DFT results

Formula; Space group; System; Method; Remark; Result
orthorhombic BaYAgSe3; Cmcm; v(Se) center, site 8f at 0 0.36 0.05, in the growth that favours it most; r2SCAN+rVV10 with HSE06 band edges; further charges may be stable; "E_f(q = +2, EF = E_VBM) 1.01 eV; E_f(q = +1, EF = E_VBM) 1.68 eV; E_f(q = 0, EF = E_VBM) 2.71 eV"
tetragonal FeNi5; P4/mmm; +3% biaxial strain in the (001) plane, other dimensions held; r²SCAN; -; computed band-gap energy 0.00 eV